formula	symmetry	system	method	result
La3Cr2N6	I4/mmm	(101) surface, ending in CrN over N	r²SCAN	atom-projected moment m of the Cr atoms closest to the surface 0.48 Bohr magnetons
C14H18Cu2N2O14	P-1	(1-10) surface, terminated by O (out of CO), with H (out of 3 H), a half-occupied layer of H, a half-occupied layer of O, a half-occupied layer of C, a half-occupied layer of O, a half-occupied layer of H, 2 H (out of 3 H), CO, C (out of CO) and C2H2 beneath	r2SCAN+rVV10	atom-projected moment m of the Cu atoms closest to the surface 0.68 Bohr magnetons
BaLa4Cu4FeO13	P4/m	(110) surface, terminated by a half-occupied layer of BaFeO, with O beneath	r²SCAN	atom-projected moment m of the Fe atoms closest to the surface 2.22 Bohr magnetons
Sr2MoO4	Pbca	(010) surface, O-terminated, with Sr beneath	r2SCAN+U	atom-projected moment m of the Mo atoms closest to the surface 1.02 Bohr magnetons
MnCo6Al5	Cmmm	(001) surface, terminated by a half-occupied layer of Al, with 3 Co beneath	r²SCAN	atom-projected moment m of the Mn atoms closest to the surface 3.26 Bohr magnetons
CuNiO2	C2/m	(100) surface, O-terminated, with CuNi beneath	r2SCAN+U	atom-projected moment m of the Cu atoms closest to the surface 0.61 Bohr magnetons; atom-projected moment m of the Ni atoms closest to the surface 1.61 Bohr magnetons
ZrFe6Ge6	P6/mmm	(0001) surface, terminated by a half-occupied layer of Ge, with Ge beneath	r²SCAN	atom-projected moment m of the Fe atoms closest to the surface 2.74 Bohr magnetons
orthorhombic perovskite CaVO3	-	(100) surface, terminated by 2 O, with Ca beneath	r²SCAN	atom-projected moment m of the V atoms closest to the surface 0.36 Bohr magnetons
La2MnGaO6	P2_1/c	(010) surface, terminated by 2 O, with La beneath	r2SCAN+U	atom-projected moment m of the Mn atoms closest to the surface 3.22 Bohr magnetons
AgRuF6	R-3	(01-12) surface, F-terminated, with 2 F beneath	r²SCAN	atom-projected moment m of the Ru atoms closest to the surface 1.55 Bohr magnetons
Fe2Co2Ge	R-3m	(10-11) surface, terminated by a half-occupied layer of Ge, with Fe beneath	r²SCAN	atom-projected moment m of the Fe atoms closest to the surface 3.12 Bohr magnetons; atom-projected moment m of the Co atoms closest to the surface 1.79 Bohr magnetons
Ba5Ru2O10	P6_3/mmc	(0001) surface, terminated by a half-occupied layer of O, with Ba beneath	r²SCAN	atom-projected moment m of the Ru atoms closest to the surface 1.40 Bohr magnetons
Li2EuGeS4	I-42m	(101) surface, ending in half a plane of Eu over S	r²SCAN	atom-projected moment m of the Eu atoms closest to the surface 6.86 Bohr magnetons
CuSb2F12	P-1	(001) surface, F-terminated, with F and SbF beneath	r2SCAN+rVV10	atom-projected moment m of the Cu atoms closest to the surface 0.80 Bohr magnetons
EuPdCd	Pnma	(001) surface, ending in Eu over Pd	r²SCAN	atom-projected moment m of the Eu atoms closest to the surface 6.90 Bohr magnetons
Co5Al6	Immm	(011) surface, Al-terminated, with Co and Al beneath	r²SCAN	atom-projected moment m of the Co atoms closest to the surface 1.30 Bohr magnetons